First-principles data

## triclinic MnCu6La4S10 (P-1, no. 2)
PBE0 results
theoretical direct gap Eg^dir: 3.24 eV

## RbGaCr2O8 (C2/m), Mg on Ga's site
r2SCAN with HSE06 band edges results
no-phonon line energy for electron trapping by the defect in charge state 0: 2.68 eV
E_rel (e⁻ capture at q = 0): 0.66 eV
mean phonon energy ħω for electron capture at q = 0: 65 meV
Huang–Rhys factor (lower bound) for electron capture in the 0 charge state: 10.2
classical electron capture barrier for charge state 0: 1.55 eV
PL peak position for radiative electron capture by the 0 charge state: 2.03 eV

## rhombohedral BaGeF6 (barium fluorogermanate) (R-3m, no. 166)
DFT-HSE06 results
theoretical direct gap Eg^dir: 8.56 eV
theoretical Eg^SOC: 8.57 eV

## tetragonal Pt2ZrSc2 (P4/mbm, no. 127)
DFT-r2SCAN results
bare conduction-electron plasma energy Ep: 3.13 eV
lowest of the three principal unscreened plasma energies: 3.07 eV
lowest volume plasmon energy Ep: 11.80 eV
localised surface plasmon Q factor (−ε1/ε2) for 633 nm light: 0.24
solar absorptance of an opaque sample: 40 %
visible transmittance T_vis at a film thickness of 10 nm: 27 %

## trigonal Al2Co2Si (P-3m1, no. 164)
DFT-r2SCAN results
color coordinate L*: 70
a* coordinate in CIELAB color space: -1
colour coordinate b*: 10
colour coordinate C* (CIELAB): 10

## rhombohedral AcMoB2O6 (R-3, no. 148)
r2SCAN+U results
minimum B–O interatomic distance: 1.38 angstrom
minimum Mo–O interatomic distance: 2.13 angstrom
minimum Ac–O interatomic distance: 2.55 angstrom

## tetragonal Au3Pd (I4/mmm, no. 139)
DFT-r2SCAN results
ρ: 17.21 g/cm^3
⟨dNN⟩: 2.858 angstrom
length of lattice vector a: 4.121 angstrom
unit cell dimension c: 7.925 angstrom
avg. NN distance at the Au site (12 neighbors): 2.877 angstrom

## orthorhombic La4SrSb5 (Immm, no. 71)
r2SCAN+rVV10 results
elastic constant C11: 80.5 GPa
elastic constant C12: 18.2 GPa
elastic constant C13: 56.1 GPa
elastic constant C22: 121 GPa
elastic constant C23: 17.7 GPa
elastic constant C33: 79.7 GPa